According to r2SCAN meta-GGA, Mg6Sb2PN in #225 has a density of states effective mass for electrons of 0.53 m_0, an effective density of states at the conduction band edge at room temperature of 9.7e+18 per cm³, an energy offset of the second conduction band from the first of 0.00 eV, an effective hole mass of 0.44 m_0, a m*_DOS,h of 1.1 m_0 and a Nv at room temperature of 3e+19 per cm³. According to r²SCAN+rVV10, amorphous 62.3ZnO-15Al2O3-18GeO2-4.8In2O3 (mol%) (remark: a learned potential made the glass) has a mean Born charge of Al of 2.71 e, a mean Born charge of Ge of 3.34 e, a mean Born charge of In of 3.17 e, a mean Born charge of O of -1.92 e and a mean Born charge of Zn of 2.10 e. At the r2SCAN meta-GGA level, SnPO4 in P21/c shows a mean net atomic charge of Sn from Bader analysis of 2.16 e, a mean net atomic charge of P from Bader analysis of 3.90 e and a mean net atomic charge of O from Bader analysis of -1.51 e. According to r²SCAN+rVV10, the (210) surface of rock-salt SnS in Fm-3m has a specific surface energy of 0.3 J/m². According to r2SCAN meta-GGA, Ni4Rh4Ga in I4/mmm has a Ga 4p orbital occupancy per atom of 2.5 and a gallium 4p band centre (filled states only, Fermi level at zero) of -4.12 eV. At the r2SCAN meta-GGA level, Na2LaTlI6 in R3 (at 1 GPa) shows a ΔV/V of -6.147 %. At the r²SCAN+U level, Mn2NaO4 in #62 shows a modulus of elasticity in shear of 74.0 GPa, a Young modulus of 184 GPa, a transverse contraction ratio of 0.24, a density of 4.61 g/cm3, a modulus of hydrostatic compression of 110 GPa and a universal anisotropy index (5G_V/GR + KV/KR − 6) of 0.76. At the r²SCAN+rVV10 level, Cs3Ce2DyS6 in C2/m shows a local magnetic moment on Ce excluding the Dy 4f moments of 0.99 Bohr magnetons. At the r²SCAN+rVV10 with HSE06 band edges level, the monoclinic AlGa3N4(010) [wurtzite (11-20)]/rhombohedral SnSb2Te4(0001) heterojunction shows a band offset VBM(AlGa3N4) − VBM(SnSb2Te4) of -1.31 eV and a band offset CBM(AlGa3N4) − CBM(SnSb2Te4) of 2.21 eV. At the r²SCAN+rVV10 with HSE06 band edges level, Al on As's site in As2Se3 in P-1 (site 2i at 0.39 0.69 0.67, in the growth that favours it most) (remark: further charges may be stable) shows a formation energy (charge 0, Fermi level at VBM) of 1.41 eV, a formation energy (charge -1, Fermi level at VBM) of 2.46 eV and a formation energy (charge -2, Fermi level at VBM) of 3.96 eV. At the r2SCAN meta-GGA level, Cu3Na3As2 in #166 shows an energy offset between the first and second valence bands of 0.00 eV. At the r²SCAN+rVV10 with HSE06 band edges level, a Te dopant on a Bi site (TeBi) in Bi2MgBa2 in #36 (Wyckoff 4a (0, 0.44, 0.79), at the chemical potential limit that most favors the defect) (remark: further charges may be stable) shows a formation energy (charge +1, Fermi level at VBM) of -0.07 eV and a formation energy (charge 0, Fermi level at VBM) of 0.87 eV. At the r²SCAN shifted to the HSE06 gap level, ZnIrCsH6 in #149 shows a static refractive index n(0) of 1.98, an optical permittivity ε_opt of 3.92, an index of refraction at 589 nm of 2.04, a long-wavelength birefringence of 0.115, a 589 nm birefringence of 0.138 and an Abbe value of 23. At the GGA-PBEsol level, Al2MnV in #216 shows a modulus of rigidity (Hill average) of 62.55 GPa, a polycrystalline Young's modulus (Hill) of 168.0 GPa, a C11 of 226.4 GPa, a C12 of 154.5 GPa and a C44 of 90.66 GPa. According to r²SCAN+U, PuInTl2Br6 in #14 has a site-resolved magnetic moment (Pu) of 4.81 Bohr magnetons. At the r2SCAN meta-GGA level, BeCdS2 in #33 shows a Cd RMS displacement per axis at 298 K of 0.108 angstrom, a Be RMS displacement per axis at 298 K of 0.097 angstrom and a S RMS displacement per axis at 298 K of 0.090 angstrom.